r2SCAN+U predicts that hexagonal Cu5FeSc6O13 (space group P-6m2) has a net magnetization of 0.00 Bohr magnetons per atom.